Calculated properties

Crystal & Method & Magnetic anisotropy energy density [MJ/m³] & Magneto-crystalline anisotropy energy E_MCA [meV per magnetic atom] \\
\hline
defect chalcopyrite MnGa2Se4 & r²SCAN+SOC & 0.040 & 0.045 \\